Simulation summary

hexagonal Pd₂As (P6̄2m) by DFT (r2SCAN) -> L* 80, color coordinate a* 0.00, b* value 7, C* 7
trigonal YPt₂O₆ (P3̄1m) by DFT (r2SCAN) -> L* 51, color coordinate a* -4, b* value -3, C* 5
rhombohedral LaNiO₃ by r2SCAN+U -> L* 46, color coordinate a* 8, b* value 3, C* 9
tetragonal CuZnAl₄ (I4₁/amd) by DFT (r2SCAN) -> L* 80, color coordinate a* -6, b* value -16, C* 18
ScPt3Ga2 (P63/mmc) by DFT (r2SCAN) -> L* 69, color coordinate a* 8, b* value -3, C* 9
orthorhombic Pd₅Sn₂ (Cccm) by DFT (r2SCAN) -> L* 80, color coordinate a* 2, b* value 3, C* 4
orthorhombic BaMg₅Au₃ (Cmcm) by DFT (r2SCAN) -> L* 86, color coordinate a* 2, b* value 2, C* 3
trigonal Sc₃Cu₂Au (P3̄m1) by DFT (r2SCAN) -> L* 65, color coordinate a* 15, b* value 8, C* 17
hexagonal MoAl₅ (P6₃22) by DFT (r2SCAN) -> L* 80, color coordinate a* -1, b* value 1, C* 1
orthorhombic Y₂NiAg (Amm2) by DFT (r2SCAN) -> L* 81, color coordinate a* -2, b* value 6, C* 7
tetragonal ZrNb₂Mo (P4/mmm) by DFT (r2SCAN) -> L* 82, color coordinate a* 3, b* value 1, C* 3
Dy9Sb5O5 (P4/n) by DFT (r2SCAN) -> L* 65, color coordinate a* -2, b* value -4, C* 4
tetragonal Rh₅AuIn₄ (P4/mmm) by DFT (r2SCAN) -> L* 78, color coordinate a* -3, b* value 5, C* 6
ZrNiIrZn (I-4m2) by DFT (r2SCAN) -> L* 77, color coordinate a* 2, b* value 3, C* 3
monoclinic La₃NiIr (C2/m) by DFT (r2SCAN) -> L* 76, color coordinate a* -2, b* value 4, C* 5
tetragonal Ga₃Sn (I4/mmm) by DFT (r2SCAN) -> L* 95, color coordinate a* -1, b* value 0.00, C* 1
cubic GdYbCd₂ (Fm3̄m) by DFT (r2SCAN) -> L* 77, color coordinate a* -5, b* value 2, C* 5
CaCu6Ga12 (R-3m) by DFT (r2SCAN) -> L* 91, color coordinate a* 0.00, b* value 2, C* 2
rhombohedral CaPd₄Zn₂Al (R3̄m) by DFT (r2SCAN) -> L* 82, color coordinate a* 0.00, b* value 11, C* 11
hexagonal Pd₃Cu₃Ag (P6₃/m) by DFT (r2SCAN) -> L* 82, color coordinate a* 1, b* value 3, C* 3
monoclinic Ca₂PdAs₂ (C2/m) by DFT (r2SCAN) -> L* 71, color coordinate a* -3, b* value 2, C* 4
orthorhombic Mg₄PdIn₂ (Cmmm) by DFT (r2SCAN) -> L* 85, color coordinate a* -1, b* value -1, C* 1
cubic HfMn₃Rh₄ (Im3̄m) by DFT (r2SCAN) -> L* 75, color coordinate a* 2, b* value 0.00, C* 2
tetragonal Mn₃GeC (I4/mcm) by DFT (r2SCAN) -> L* 77, color coordinate a* 1, b* value 7, C* 7
hexagonal LuAgPb (P6̄2m) by DFT (r2SCAN) -> L* 78, color coordinate a* -2, b* value -2, C* 2
tetragonal SrLaMg₂ (P4/mmm) by DFT (r2SCAN) -> L* 80, color coordinate a* -3, b* value 9, C* 9
tetragonal Mg₄AuIn₂ (I4/mmm) by DFT (r2SCAN) -> L* 90, color coordinate a* 2, b* value 2, C* 3
Ta2Pd9Zn (P4/mmm) by DFT (r2SCAN) -> L* 84, color coordinate a* -3, b* value 3, C* 4
orthorhombic V₆WGe (Amm2) by DFT (r2SCAN) -> L* 78, color coordinate a* 3, b* value 0.00, C* 3
LaMgGa2Al2 (P-3m1) by DFT (r2SCAN) -> L* 83, color coordinate a* 1, b* value 3, C* 4
Am2O2Se (P-3m1) by DFT (r2SCAN) -> L* 44, color coordinate a* -4, b* value -13, C* 13
tetragonal Mg₂Pt₅ZnB₂ (P4/mbm) by DFT (r2SCAN) -> L* 79, color coordinate a* 0.00, b* value 2, C* 2